First-principles data

GeAsS (Pnna), substitutional Cl on the S site; r2SCAN+rVV10 with HSE06 band edges (remark: further charges may be stable); zero-phonon line for hole capture in charge state -1 1.62 eV; relaxation energy for hole capture in charge state -1 0.36 eV; avg. phonon energy (h⁺ capture at q = -1) 21 meV; lower bound on the HR factor for hole capture at charge -1 17.4; classical energy barrier for hole capture by multiphonon emission at charge -1 1.11 eV; emission peak energy for radiative hole capture in charge state -1 1.26 eV
BaAlNbO5 (C2/c), interstitial O; r2SCAN with HSE06 band edges (remark: further charges may be stable); zero-phonon line for hole capture in charge state -2 2.66 eV; relaxation energy for hole capture in charge state -2 1.82 eV; emission peak energy for radiative hole capture in charge state -2 0.84 eV; PL band width W(300 K) for hole capture by the -2 state 0.77 eV
Hg$_2$P$_2$Se$_6$ (C2/c), substitutional I on the Se site, Wyckoff position 8f (0.21, 0.11, 0.16); r2SCAN+rVV10 with HSE06 band edges (remark: further charges may be stable); zero-phonon line for hole capture in charge state -1 1.23 eV; relaxation energy for hole capture in charge state -1 0.56 eV; avg. phonon energy (h⁺ capture at q = -1) 15 meV; lower bound on the HR factor for hole capture at charge -1 37.4; classical energy barrier for hole capture by multiphonon emission at charge -1 0.20 eV; emission peak energy for radiative hole capture in charge state -1 0.67 eV
Mg$_2$OSe (Pmmn), Se on the O site; r2SCAN with HSE06 band edges; ZPL of the conduction-band-to-defect transition (initial charge state +1) 3.06 eV; lattice relaxation energy for electron capture by the +1 charge state 0.84 eV; average phonon energy for electron capture in charge state +1 33 meV; lower bound on the Huang–Rhys factor S for electron capture in charge state +1 25.9; classical NMP barrier (e⁻ capture, initial charge state +1) 1.46 eV; PL peak position for radiative electron capture by the +1 charge state 2.22 eV
Hf$_2$ON$_2$ (P1), substitutional C on the N site, at (0.98, 0.2, 0.92), Wyckoff 1a; r2SCAN with HSE06 band edges; ZPL of the conduction-band-to-defect transition (initial charge state 0) 1.91 eV; lattice relaxation energy for electron capture by the 0 charge state 0.70 eV; average phonon energy for electron capture in charge state 0 54 meV; lower bound on the Huang–Rhys factor S for electron capture in charge state 0 13.1; classical NMP barrier (e⁻ capture, initial charge state 0) 0.52 eV; PL peak position for radiative electron capture by the 0 charge state 1.21 eV
Sr$_2$Sc$_2$(B$_2$O$_5$)(BO$_3$)$_2$ (P-1), substitutional Mg on the Sc site; r2SCAN with HSE06 band edges (remark: further charges may be stable); ZPL of the conduction-band-to-defect transition (initial charge state 0) 4.75 eV; lattice relaxation energy for electron capture by the 0 charge state 1.26 eV; average phonon energy for electron capture in charge state 0 96 meV; lower bound on the Huang–Rhys factor S for electron capture in charge state 0 13.1; classical NMP barrier (e⁻ capture, initial charge state 0) 2.41 eV; PL peak position for radiative electron capture by the 0 charge state 3.49 eV
GaAlF$_6$ (R-3), F vacancy defect; r2SCAN with HSE06 band edges; zero-phonon line for hole capture in charge state 0 6.52 eV; relaxation energy for hole capture in charge state 0 2.40 eV; avg. phonon energy (h⁺ capture at q = 0) 51 meV; lower bound on the HR factor for hole capture at charge 0 46.6; classical energy barrier for hole capture by multiphonon emission at charge 0 1.77 eV; emission peak energy for radiative hole capture in charge state 0 4.12 eV
orthorhombic LaRhO$_3$, substitutional N on the O site, Wyckoff position 8d at (0.2, 0.55, 0.7); r2SCAN with HSE06 band edges; zero-phonon line for hole capture in charge state -1 1.56 eV; relaxation energy for hole capture in charge state -1 0.35 eV; avg. phonon energy (h⁺ capture at q = -1) 44 meV; lower bound on the HR factor for hole capture at charge -1 8.1; classical energy barrier for hole capture by multiphonon emission at charge -1 1.03 eV; emission peak energy for radiative hole capture in charge state -1 1.21 eV
Ag$_2$Al$_2$SeS$_3$ (C2), Se vacancy defect; r2SCAN with HSE06 band edges; zero-phonon line for hole capture in charge state -1 2.32 eV; relaxation energy for hole capture in charge state -1 0.34 eV; avg. phonon energy (h⁺ capture at q = -1) 31 meV; lower bound on the HR factor for hole capture at charge -1 11.0; classical energy barrier for hole capture by multiphonon emission at charge -1 2.88 eV; emission peak energy for radiative hole capture in charge state -1 1.98 eV
Ag2MgSnS4 (P-42m), Sn on Mg's site; r2SCAN with HSE06 band edges (remark: further charges may be stable); ZPL of the conduction-band-to-defect transition (initial charge state +2) 0.82 eV; lattice relaxation energy for electron capture by the +2 charge state 0.47 eV; average phonon energy for electron capture in charge state +2 28 meV; lower bound on the Huang–Rhys factor S for electron capture in charge state +2 16.9; classical NMP barrier (e⁻ capture, initial charge state +2) 0.07 eV
Pb$_2$ZrTiO$_6$ (R3m), H in an interstitial position; hybrid DFT (HSE06); zero-phonon line for hole capture in charge state 0 3.25 eV; relaxation energy for hole capture in charge state 0 0.82 eV; avg. phonon energy (h⁺ capture at q = 0) 80 meV; lower bound on the HR factor for hole capture at charge 0 10.3; classical energy barrier for hole capture by multiphonon emission at charge 0 1.79 eV; emission peak energy for radiative hole capture in charge state 0 2.43 eV
double perovskite Ca$_3$WO$_6$, substitutional Cl on the O site, Wyckoff position 4e at (0.26, 0.73, 0.43); r2SCAN with HSE06 band edges (remark: further charges may be stable); zero-phonon line for hole capture in charge state 0 3.85 eV; relaxation energy for hole capture in charge state 0 0.95 eV; avg. phonon energy (h⁺ capture at q = 0) 82 meV; lower bound on the HR factor for hole capture at charge 0 11.7; classical energy barrier for hole capture by multiphonon emission at charge 0 2.20 eV; emission peak energy for radiative hole capture in charge state 0 2.90 eV
Al$_2$O$_3$ (Pbcn), substitutional Mg on the Al site; r2SCAN with HSE06 band edges (remark: further charges may be stable); ZPL of the conduction-band-to-defect transition (initial charge state 0) 5.79 eV; lattice relaxation energy for electron capture by the 0 charge state 1.55 eV; average phonon energy for electron capture in charge state 0 76 meV; lower bound on the Huang–Rhys factor S for electron capture in charge state 0 20.3; classical NMP barrier (e⁻ capture, initial charge state 0) 2.88 eV; PL peak position for radiative electron capture by the 0 charge state 4.23 eV
RbZn$_2$(BO$_3$)Cl$_2$ (R32), Cl vacancy defect; r2SCAN with HSE06 band edges; zero-phonon line for hole capture in charge state 0 3.99 eV; relaxation energy for hole capture in charge state 0 2.07 eV; avg. phonon energy (h⁺ capture at q = 0) 43 meV; classical energy barrier for hole capture by multiphonon emission at charge 0 0.45 eV; emission peak energy for radiative hole capture in charge state 0 1.93 eV; PL band width W(300 K) for hole capture by the 0 state 0.85 eV
SnPO$_3$F (P2$_1$/c), substitutional S on the F site; r2SCAN+rVV10 with HSE06 band edges; ZPL of the conduction-band-to-defect transition (initial charge state 0) 2.73 eV; lattice relaxation energy for electron capture by the 0 charge state 1.14 eV; average phonon energy for electron capture in charge state 0 57 meV; classical NMP barrier (e⁻ capture, initial charge state 0) 0.55 eV; PL peak position for radiative electron capture by the 0 charge state 1.59 eV; PL band width W(300 K) for electron capture by the 0 state 0.67 eV
K$_3$NbSe$_4$ (Pnma), H in an interstitial position; r2SCAN+rVV10 with HSE06 band edges; zero-phonon line for hole capture in charge state -1 1.42 eV; relaxation energy for hole capture in charge state -1 0.66 eV; emission peak energy for radiative hole capture in charge state -1 0.77 eV; PL band width W(300 K) for hole capture by the -1 state 0.46 eV
Mg$_2$Pt$_3$O$_8$ (C2/m), Pt on the Mg site; r2SCAN with HSE06 band edges; ZPL of the conduction-band-to-defect transition (initial charge state +1) 1.74 eV; lattice relaxation energy for electron capture by the +1 charge state 0.34 eV; average phonon energy for electron capture in charge state +1 44 meV; lower bound on the Huang–Rhys factor S for electron capture in charge state +1 7.8; classical NMP barrier (e⁻ capture, initial charge state +1) 1.41 eV; PL peak position for radiative electron capture by the +1 charge state 1.39 eV
HfZrO$_4$ (P2$_1$), substitutional Al on the Zr site; r2SCAN with HSE06 band edges (remark: further charges may be stable); ZPL of the conduction-band-to-defect transition (initial charge state 0) 4.62 eV; lattice relaxation energy for electron capture by the 0 charge state 1.30 eV; average phonon energy for electron capture in charge state 0 54 meV; lower bound on the Huang–Rhys factor S for electron capture in charge state 0 23.9; classical NMP barrier (e⁻ capture, initial charge state 0) 2.12 eV; PL peak position for radiative electron capture by the 0 charge state 3.32 eV
BaGeSi$_3$O$_9$ (P-6c2), substitutional Pr on the Ba site; r2SCAN with HSE06 band edges; zero-phonon line for hole capture in charge state 0 4.75 eV; relaxation energy for hole capture in charge state 0 0.71 eV; avg. phonon energy (h⁺ capture at q = 0) 84 meV; lower bound on the HR factor for hole capture at charge 0 8.4; classical energy barrier for hole capture by multiphonon emission at charge 0 5.79 eV; emission peak energy for radiative hole capture in charge state 0 4.05 eV
monoclinic NaSbS2 (C2/c), Te on Sb's site; r2SCAN with HSE06 band edges; zero-phonon line for hole capture in charge state 0 0.79 eV; relaxation energy for hole capture in charge state 0 0.76 eV; avg. phonon energy (h⁺ capture at q = 0) 19 meV; lower bound on the HR factor for hole capture at charge 0 40.0; classical energy barrier for hole capture by multiphonon emission at charge 0 0.00 eV
WO3 (Pbcm), O vacancy, site 4d at 0.5 0.74 0.25; DD-RSH-CAM (remark: further charges may be stable; The perfect crystal gains by a distortion that a defect or a carrier set off in another calculation, so it is probably unstable at 0 K, and these numbers are for the undistorted form); zero-phonon line for hole capture in charge state +1 3.40 eV; relaxation energy for hole capture in charge state +1 0.38 eV; avg. phonon energy (h⁺ capture at q = +1) 98 meV; lower bound on the HR factor for hole capture at charge +1 3.9; classical energy barrier for hole capture by multiphonon emission at charge +1 6.05 eV; emission peak energy for radiative hole capture in charge state +1 3.02 eV
Bi$_2$Te$_2$O$_5$(TeO$_3$)$_2$ (P2$_1$/c), substitutional Sn on the Bi site, Wyckoff position 4e at (0.14, 0.12, 0.08); r2SCAN with HSE06 band edges; ZPL of the conduction-band-to-defect transition (initial charge state 0) 2.17 eV; lattice relaxation energy for electron capture by the 0 charge state 1.25 eV; average phonon energy for electron capture in charge state 0 46 meV; classical NMP barrier (e⁻ capture, initial charge state 0) 0.17 eV; PL peak position for radiative electron capture by the 0 charge state 0.92 eV; PL band width W(300 K) for electron capture by the 0 state 0.67 eV
BaZn(CO$_3$)F$_2$ (P6$_3$/m), Zn vacancy defect; r2SCAN with HSE06 band edges; ZPL of the conduction-band-to-defect transition (initial charge state -1) 4.71 eV; lattice relaxation energy for electron capture by the -1 charge state 1.49 eV; average phonon energy for electron capture in charge state -1 97 meV; classical NMP barrier (e⁻ capture, initial charge state -1) 1.73 eV; PL peak position for radiative electron capture by the -1 charge state 3.22 eV; PL band width W(300 K) for electron capture by the -1 state 0.92 eV
2H-WTe2 (P63/mmc), Te vacancy; r2SCAN+rVV10 with HSE06 band edges; zero-phonon line for hole capture in charge state -1 1.05 eV; relaxation energy for hole capture in charge state -1 0.17 eV; avg. phonon energy (h⁺ capture at q = -1) 13 meV; lower bound on the HR factor for hole capture at charge -1 13.7; classical energy barrier for hole capture by multiphonon emission at charge -1 1.09 eV; emission peak energy for radiative hole capture in charge state -1 0.87 eV